Simulation summary

crystal & symmetry & method & magnetic moment [μ_B/atom] \\
\hline
ThFe2C2 & I4/mmm, no. 139 & r²SCAN & 0.00 \\
VO & P-62m & LDA & 0.00 \\